wulfenite (PbMoO4) in I4_1/a, No. 88
functional: optB86b-vdW
volume of the unit cell: 360.2 Å³
number of atoms in the cell: 24

Al2AsP in P-4m2, No. 115
functional: PBEsol+D3(BJ)
conventional cell volume: 84.67 Å³
number of formula units Z: 1

SrPb2Te3 in P-3m1, No. 164
functional: SCAN+rVV10
cell volume V: 211.5 Å³
number of atoms in the cell: 6

ordered Sr0.5Ca0.5O in P-6m2, No. 187
functional: rigid-ion Morse (force field)
conventional cell volume: 61.37 Å³
number of atoms in the cell: 4